CrIr2Pd (R-3m) | DFT-r2SCAN | shear modulus μ: 131 GPa | tensile modulus: 336 GPa | Poisson's ratio ν: 0.28 | mass per unit volume: 16 g/cm3 | modulus of hydrostatic compression: 253 GPa | elastic anisotropy index Aᵁ: 0.66
La3Tl5 (#63) | DFT-r2SCAN | shear modulus μ: 21.9 GPa | tensile modulus: 57.7 GPa | Poisson's ratio ν: 0.32 | mass per unit volume: 9.90 g/cm3 | modulus of hydrostatic compression: 53.4 GPa | elastic anisotropy index Aᵁ: 0.13
ScMgPt (#63) | DFT-r2SCAN | shear modulus μ: 41.4 GPa | tensile modulus: 110 GPa | Poisson's ratio ν: 0.33 | mass per unit volume: 7.85 g/cm3 | modulus of hydrostatic compression: 104 GPa | elastic anisotropy index Aᵁ: 0.44
U4Os7B6 (#229) | DFT-r2SCAN | shear modulus μ: 134 GPa | tensile modulus: 342 GPa
YInO3 (Pnma) | DFT-r2SCAN | shear modulus μ: 63.5 GPa | tensile modulus: 169 GPa | Poisson's ratio ν: 0.33 | mass per unit volume: 6.47 g/cm3 | modulus of hydrostatic compression: 158 GPa | elastic anisotropy index Aᵁ: 0.47
BiNOF6 (#2) | r2SCAN+rVV10 | shear modulus μ: 9 GPa | tensile modulus: 23 GPa
Ir4Zn2SnGe (#123) | DFT-r2SCAN | shear modulus μ: 77.8 GPa | tensile modulus: 210 GPa | Poisson's ratio ν: 0.35 | mass per unit volume: 15.6 g/cm3 | modulus of hydrostatic compression: 230 GPa | elastic anisotropy index Aᵁ: 0.61
YNi9In2 (#127) | DFT-r2SCAN | shear modulus μ: 69.0 GPa | tensile modulus: 181 GPa | Poisson's ratio ν: 0.31 | mass per unit volume: 8.75 g/cm3 | modulus of hydrostatic compression: 156 GPa | elastic anisotropy index Aᵁ: 0.11
Dy4Rh7Ge6 (#229) | DFT-r2SCAN | shear modulus μ: 84.6 GPa | tensile modulus: 213 GPa | Poisson's ratio ν: 0.26 | mass per unit volume: 10.3 g/cm3 | modulus of hydrostatic compression: 147 GPa | elastic anisotropy index Aᵁ: 0.09
Ca3Mg2Al4 (#12) | DFT-r2SCAN | shear modulus μ: 35.0 GPa | tensile modulus: 82.6 GPa | Poisson's ratio ν: 0.18 | mass per unit volume: 2.11 g/cm3 | modulus of hydrostatic compression: 41.4 GPa | elastic anisotropy index Aᵁ: 0.37
LaRh4Zn8 (I4/mmm) | DFT-r2SCAN | shear modulus μ: 48.5 GPa | tensile modulus: 129 GPa | Poisson's ratio ν: 0.33 | mass per unit volume: 8.75 g/cm3 | modulus of hydrostatic compression: 127 GPa | elastic anisotropy index Aᵁ: 2.2
Ta9VO25 (I-4) | DFT-r2SCAN | shear modulus μ: 82.8 GPa | tensile modulus: 216 GPa | Poisson's ratio ν: 0.31 | mass per unit volume: 7.29 g/cm3 | modulus of hydrostatic compression: 185 GPa | elastic anisotropy index Aᵁ: 1.4